Calculated properties

KCr3F9 [Amm2]
functional: DFT-HSE06
calculated band gap in one spin channel: 8.79 eV

Cs3LiPu2Br9 [P-3m1]
functional: DFT-HSE06
calculated band gap in one spin channel: 5.58 eV

AgCoI4 [I-4]
functional: DFT-HSE06
calculated band gap in one spin channel: 2.83 eV